DFT results

| Formula | Space group | Case | Theory | Result |
|---|---|---|---|---|
| VPO4·H2O | C2/c, no. 15 | - | r2SCAN+SOC | m_orb(V) for M ∥ b -0.031 μB |
| Cu2ScO4 | I41/a | (110) surface, ending in O over Sc, from the bulk band edges | r2SCAN meta-GGA | valence band maximum below the vacuum level 6.03 eV |
| rubidium fluoride (100) (Fm-3m)/barium oxide (100) (Fm-3m) heterostructure, coincidence cell 2 | - | - | r2SCAN+rVV10 with HSE06 band edges | valence-band offset (film minus the substrate) -3.71 eV; conduction-band offset (film minus the substrate) 0.810 eV |
| HfSnS2 | R-3m, no. 166 | - | HSE06 hybrid DFT | calculated energy gap 0.00 eV |
| Al2Si2O5(OH)4 | Cc, no. 9 | - | r2SCAN+rVV10 | layer exfoliation energy 34.2 meV/Å^2; exfoliation energy per atom 46 meV per atom; exfoliation energy without layer relaxation 48.2 meV/Å^2; vacuum level shift ΔE_vac across the layer 2.99 eV |
| Mn3SnGe2 | P6/mmm, no. 191 | - | r2SCAN meta-GGA | magnetization M 0.00 μB/atom |
| ordered Ta0.125Nb0.875 | Immm, no. 71 | - | PET-MAD-S 1.6 (machine-learned potential) | ΔH_f 0.00 eV per atom |
| Sr2CaRuS6 | I4/m | - | DFT (PBEsol) | second-order elastic constant C44 14.71 GPa; Poisson's ratio (Hill) 0.366; polycrystalline longitudinal sound velocity 5.010 km s⁻¹; speed of sound (shear waves, polycrystal) 2.300 km s⁻¹; Debye temperature from elastic constants 277.2 K |